CsTlCoCl6 (C2) / r2SCAN+U+rVV10 / conventional cell volume (Z = 2) 572.6 Å³